Computed values

DFT (r2SCAN) gives the (1 3 0) Na4CrO5 surface in I4, tetragonal (spin polarization neglected) a surface IP of 3.69 eV. hybrid DFT (HSE06) predicts that the (1 0 1) stannite-type CFTSe surface (Sn-terminated, with Se beneath, from the bulk band edges) has a surface IP of 5.12 eV. r²SCAN+rVV10 predicts that the (1 0 0) Na2SnTe2S surface in Cmc2_1, orthorhombic has a surface IP of 4.96 eV. DFT (r2SCAN) gives the (10-11) hexagonal chromium disilicide surface (terminated by 2 Si, with Si beneath, from the bulk band edges) a surface IP of 4.85 eV. hybrid DFT (HSE06) predicts that the (0 1 0) CaLa2PtO6 surface in P2_1/c, monoclinic (O-terminated, with O and La beneath, from the bulk band edges) has a surface IP of 5.79 eV. DFT (r2SCAN) predicts that the (1 0 0) Ba2HfSnO6 surface in Fm-3m, cubic (HfSnO4-terminated, with Ba2O2 beneath, from the bulk band edges) has a surface IP of 6.05 eV. DFT (r2SCAN) gives the (1 0 0) Cs2Se2O7 surface in C2/c, monoclinic a surface IP of 7.00 eV. DFT (r2SCAN) predicts that the (0 1 0) Ba5SrO6 surface in C2/m, monoclinic (Ba2O2-terminated, with BaSrO2 beneath, from the bulk band edges) has a surface IP of 2.85 eV. hybrid DFT (HSE06) predicts that the (0 1 0) Ca2ZrSi4O12 surface in P2_1/m, monoclinic (terminated by half a layer of CaZr, with 2 O beneath, from the bulk band edges) has a surface IP of 6.90 eV. DFT (r2SCAN) gives the (001) surface of BaZrN2 in P4/nmm a surface IP of 2.21 eV. DFT (r2SCAN) predicts that the (2 1 0) B1 zinc oxide surface (terminated by half a layer of ZnO, with ZnO beneath, from the bulk band edges) has a surface IP of 5.38 eV. Measurements on ZnO (P63mc) find a surface ionisation energy of 7.82 eV (photothreshold). DFT (r2SCAN) gives the (1 1 0) Ga4AsP3 surface in P-43m, cubic (Ga2AsP-terminated, with Ga2P2 beneath, from the bulk band edges) a surface IP of 5.39 eV.